Compound & Symmetry & Case & Theory & Result \\
\hline
Ba$_{3}$In$_{2}$Ge$_{4}$ & C2/m, no. 12 & - & r2SCAN meta-GGA & mean Bader charge (Ba) 1.21 e; mean Bader charge (In) -0.26 e; mean Bader charge (Ge) -0.78 e \\
stannite Cu$_{2}$HgSiTe$_{4}$ & I$\bar{4}$2m, no. 121 & +3% biaxial strain in the (110) plane & DFT-LDA & lowest optical phonon at the zone centre (negative if imaginary) 39.39 cm⁻¹ \\
BaLaTi$_{2}$S$_{5}$ & P4/mmm, no. 123 & - & r2SCAN meta-GGA & energy of formation -1.99 eV per atom \\
Y3Ru2Ga9 & Immm & - & r2SCAN meta-GGA & states at the Fermi level 0.31 per eV per atom \\
YSc$_{2}$Zr$_{2}$ & P4/mbm, no. 127 & - & r2SCAN meta-GGA & resistivity times mean free path along worst axis 26.2 ×10⁻¹⁶ Ω m² \\
MnRh$_{6}$Pt & P4/mmm, no. 123 & - & r2SCAN meta-GGA & states at Fermi level with spin-orbit coupling 1.24 per eV per atom; cohesive energy with spin-orbit coupling 5.11 eV/atom \\
C$_{15}$H$_{7}$NO$_{3}$ & P2$_{1}$, no. 4 & - & r2SCAN+rVV10 & electrons per atom (filled shells, N 2p) 3.8; band centre from the valence band top (filled shells, N 2p) -5.81 eV \\
Y$_{5}$RuIr$_{2}$ & Pbam, no. 55 & - & r2SCAN meta-GGA & interband ε2 (3 eV) 16; interband ε2 (5 eV) 7.0 \\